Calculated properties

compound, space group, theory, result
AgZn3InS5, P1, r²SCAN, unit-cell volume (20 atoms) 429.0 Å³
Ag2PtF6, P-3m1, PBEsol, unit-cell volume (9 atoms) 113.7 Å³